First-principles data

[r²SCAN+rVV10] orthorhombic TmBr2F (Immm): first-neighbor distance r(Tm–F) = 2.11 Å, first-neighbor distance r(Tm–Br) = 2.76 Å